DFT results

At the r²SCAN+rVV10 with HSE06 band edges level, Immm K2PtS2(001) on P-1 HfZrO4(001) [baddeleyite (001)] shows a valence band offset of K2PtS2 with respect to HfZrO4 of 2.94 eV and a conduction band offset of K2PtS2 with respect to HfZrO4 of -0.0245 eV. According to r²SCAN+rVV10 with HSE06 band edges, a Pm-3m SrZrO3(110)/P2_1/c SrBiO3(010) junction has a valence band offset of SrZrO3 with respect to SrBiO3 of -1.59 eV and a conduction band offset of SrZrO3 with respect to SrBiO3 of 2.17 eV. At the r²SCAN+rVV10 with HSE06 band edges level, a Cmc2_1 Ag2GeS3(100)/Fm-3m PbF2(111) junction shows a valence band offset of Ag2GeS3 with respect to PbF2 of 1.65 eV. According to r²SCAN+rVV10 with HSE06 band edges, a Fd-3m ZnCr2O4(110)/P4mm BaTiO3(110) junction, fit 3 has a valence band offset of ZnCr2O4 with respect to BaTiO3 of 1.24 eV and a conduction band offset of ZnCr2O4 with respect to BaTiO3 of 2.21 eV.